First-principles data

## AgIn2AsS2 (I-4m2)
r2SCAN+rVV10 results
elastic constant (C11): 97.4 GPa
elastic constant (C12): 35.9 GPa
elastic constant (C13): 52.7 GPa
elastic constant (C33): 73.6 GPa
elastic constant (C44): 19.9 GPa
elastic constant (C66): 10.8 GPa

## C6H18FeHgN4S5Sb2 (#2)
r2SCAN+rVV10 results
elastic constant (C45): -0.2 GPa
elastic constant (C46): 0.3 GPa
elastic constant (C56): 0.8 GPa

## Sc7Te (#63)
DFT-r2SCAN results
elastic constant (C11): 104 GPa
elastic constant (C12): 32.4 GPa
elastic constant (C13): 49.6 GPa
elastic constant (C22): 101 GPa
elastic constant (C23): 39.1 GPa
elastic constant (C33): 109 GPa

## Ba11In6O3 (#140)
DFT-r2SCAN results
elastic constant (C11): 60.2 GPa
elastic constant (C12): 16.1 GPa
elastic constant (C13): 21.0 GPa
elastic constant (C33): 59.7 GPa
elastic constant (C44): 18.5 GPa
elastic constant (C66): 19.7 GPa

## V2WO8 (#8)
DFT-r2SCAN results
elastic constant (C11): 297 GPa
elastic constant (C12): 120 GPa
elastic constant (C13): 65.9 GPa
elastic constant (C22): 291 GPa
elastic constant (C23): 60.8 GPa
elastic constant (C33): 63.7 GPa

## C12H12CuN2O6S (C2/c)
r2SCAN+rVV10 results
elastic constant (C46): -1.4 GPa

## Ca2RhCu (#11)
DFT-r2SCAN results
elastic constant (C11): 75.1 GPa
elastic constant (C12): 39.2 GPa
elastic constant (C13): 28.2 GPa
elastic constant (C22): 78.6 GPa
elastic constant (C23): 31.3 GPa
elastic constant (C33): 72.5 GPa

## VFe2Pt8 (#12)
DFT-r2SCAN results
elastic constant (C11): 356 GPa
elastic constant (C12): 200 GPa
elastic constant (C13): 148 GPa
elastic constant (C22): 315 GPa
elastic constant (C23): 191 GPa
elastic constant (C33): 367 GPa

## C24H30B2N2O2 (#2)
r2SCAN+rVV10 results
elastic constant (C11): 18.0 GPa
elastic constant (C12): 7.7 GPa
elastic constant (C13): 10.3 GPa
elastic constant (C22): 20.8 GPa
elastic constant (C23): 9.0 GPa
elastic constant (C33): 19.7 GPa

## YScSb2 (#166)
r2SCAN+rVV10 results
elastic constant (C11): 121 GPa
elastic constant (C12): 36.0 GPa
elastic constant (C13): 49.8 GPa
elastic constant (C33): 107 GPa
elastic constant (C44): 55.9 GPa
elastic constant (C14): 19.9 GPa

## La8Rh2C (#12)
DFT-r2SCAN results
elastic constant (C11): 23.2 GPa
elastic constant (C12): 11.0 GPa
elastic constant (C13): 18.3 GPa
elastic constant (C22): 62.4 GPa
elastic constant (C23): 13.8 GPa
elastic constant (C33): 32.7 GPa

## Ca2Ir3O8 (C2/m)
DFT-r2SCAN results
elastic constant (C11): 174 GPa
elastic constant (C12): 83.6 GPa
elastic constant (C13): 99.8 GPa
elastic constant (C22): 280 GPa
elastic constant (C23): 115 GPa
elastic constant (C33): 217 GPa